According to r2SCAN, PScTeY in #160 has a resistivity times mean free path along worst axis of 76.1 ×10⁻¹⁶ Ω m².

At the r2SCAN level, Ho3Rh9Si2Sn3 in #189 shows a resistivity times mean free path along worst axis of 112 ×10⁻¹⁶ Ω m².

At the r2SCAN level, CTa2 in #58 shows a resistivity times mean free path along worst axis of 26.5 ×10⁻¹⁶ Ω m².

At the r2SCAN level, ScNiPb in P-62m shows a resistivity times mean free path along worst axis of 147 ×10⁻¹⁶ Ω m².

According to r2SCAN, Ag3F2 in I4/mmm has a resistivity times mean free path along worst axis of 152 ×10⁻¹⁶ Ω m².

According to r2SCAN, AuBa2Pt in #11 has a resistivity times mean free path along worst axis of 26.3 ×10⁻¹⁶ Ω m².

According to r2SCAN, Hf2P2Ti in #127 has a resistivity times mean free path along worst axis of 30.2 ×10⁻¹⁶ Ω m².

According to r2SCAN, ordered Mg1.5Zn2.5Ga in #15 has a resistivity times mean free path along worst axis of 18.6 ×10⁻¹⁶ Ω m².